Simulation summary

Task: estimate the HSEsol result for NaMgLa2 in Pmm2.
Answer: conventional cell volume (4 atoms) 128.8 Å³

Task: estimate the DFT-r2SCAN result for LiMgCdIn in F-43m.
Answer: conventional cell volume 327.4 Å³ and number of atoms in the cell 16